Calculated properties

formula  space group  case  functional  remark  formation energy with Fermi level in mid gap [eV]
monoclinic Ba1 O9 Te4  No. 15  Cl_O center, 8f site at (0.11, 0.26, 0.43), most favorable growth conditions for the defect  r²SCAN with HSE06 band edges  -  1.50
stannite-type CZTS  -  Sn_Zn center, optimal growth conditions for forming the defect  r²SCAN with HSE06 band edges  further charges may be stable  1.18
trigonal Cu2 Ga1 O4 Sc1  No. 164  Va_Ga center, optimal growth conditions for forming the defect  r²SCAN with HSE06 band edges  -  2.80
α-calcium pentafluoroaluminate  -  Va_F center, 8f site at (0.22, 0.02, 0.61), most favorable growth conditions for the defect  r²SCAN with HSE06 band edges  -  -0.46
tetragonal Cd4 Mg1 Se5  No. 82  Cd_Mg center, optimal growth conditions for forming the defect  r²SCAN+rVV10 with HSE06 band edges  -  -0.01
MgTi2O2(PO4)2  P21/c  Cl on O's site, site 4e at 0.23 0.16 1.0, in the growth that favours it most  r²SCAN with HSE06 band edges  further charges may be stable  -0.45
ZrCuSiAs-type LaZnAsO  -  As_O center, optimal growth conditions for forming the defect  r²SCAN with HSE06 band edges  further charges may be stable  4.16
rhombohedral Al6 Ge5  No. 167  B_Ge center, 18e site, x = 0.35, y = 0, z = 0.25, in the growth limit that most favours the defect  r²SCAN with HSE06 band edges  -  0.63
Sr3Ga2O6  I4/mmm  interstitial O, in the growth that favours it most  r²SCAN with HSE06 band edges  further charges may be stable  0.35
Gd2S3-type yttrium oxide  -  Mg_Y center, 4c site (0.18, 0.25, 0.2), most favorable growth conditions for this defect  r²SCAN with HSE06 band edges  -  0.84
monoclinic C10Cl8 (octachloronaphthalene)  No. 14  O_Cl center, Wyckoff 4e, x = 0.25, y = 0.57, z = 0.26, equilibrated with the competing phases the compound would decompose into  r²SCAN+rVV10 with HSE06 band edges  -  1.11
orthorhombic As1 P1 Sn1 Zn1  No. 24  H_i center, optimal growth conditions for forming the defect  r²SCAN with HSE06 band edges  -  1.43